Simulation summary

With r2SCAN+rVV10, we obtain for a film of CoAl(110) on Ta₂B(101) (CuAl2 type) an interfacial cleavage energy of 4.26 J/m², a min(W_sep, 2γ_metal) of 4.26 J/m², a wetting angle θ of 53 ° and an interlayer distance at the interface of 1.83 angstrom.
Calculations on Fm3̄m Pd(111) covered by Fm3̄m Rh(111) with r2SCAN+rVV10 yield a work of separation (WoS) of 4.47 J/m², a shortest nearest-neighbor distance across the interface of 2.71 angstrom and a Φ(Rh) − Φ(Pd) of -0.15 eV.
Calculations on R-3c LaAlO3(10-14) on Fd-3m Si(110) with r2SCAN+rVV10 yield a work of separation (WoS) of 2.11 J/m², a shortest nearest-neighbor distance across the interface of 1.75 angstrom and an interfacial dipole of -2.57 eV.
With r2SCAN+rVV10, we obtain for P4₂/nmc ZrO₂(100) covered by F4̄3m GaSb(110), coincidence cell 3 a work of separation (WoS) of 0.579 J/m², a shortest nearest-neighbor distance across the interface of 1.83 angstrom and an interfacial dipole of 1.28 eV.
With r2SCAN+rVV10, we obtain for a film of Sc(0001) on ReB₂(101̄0) (rhenium diboride type) (remark: this method failed its lab check) an interfacial cleavage energy of 5.01 J/m², a min(W_sep, 2γ_metal) of 3.00 J/m² and a wetting angle θ of 0 °.
Calculations on I-42d CdSnP2(110) on F-43m CuBr(110) with r2SCAN+rVV10 yield an interfacial separation energy per unit area of 0.99 J/m², a distance between the closest film and substrate atoms of 2.16 angstrom and an interfacial dipole of -0.19 eV.
With r2SCAN+rVV10, we obtain for P6₃/m Sr₃GaN₃(0001) covered by Fm3̄m Cu(111) (remark: this method failed a lab check: work of separation) a work of separation (WoS) of 1.35 J/m².
With r2SCAN+rVV10, we obtain for a film of Cu₃Au(111) on LaOBr(001) (matlockite type) (remark: this method failed a lab check: a work of adhesion's change between two substrates) an interfacial cleavage energy of 0.40 J/m², a min(W_sep, 2γ_metal) of 0.40 J/m² and a wetting angle θ of 139 °.
Calculations on P6₃mc GaN(112̄0) covered by P4/mmm FePd(001) with r2SCAN+rVV10 (remark: this method failed a lab check: work of separation) yield a work of separation (WoS) of 2.31 J/m².
Calculations on Fm3̄m PaAs(100) covered by P6₃/mmc Ru(101̄0) with r2SCAN+rVV10 yield a work of separation (WoS) of 4.44 J/m², a shortest nearest-neighbor distance across the interface of 2.39 angstrom and a Φ(Ru) − Φ(PaAs) of 1.51 eV.
Calculations on P4/mmm PdHg(110) on P-3m1 PtSe2(0001) with r2SCAN+rVV10 yield a work of separation (WoS) of 0.89 J/m², a shortest nearest-neighbor distance across the interface of 2.59 angstrom and a Φ(PdHg) − Φ(PtSe₂) of -0.46 eV.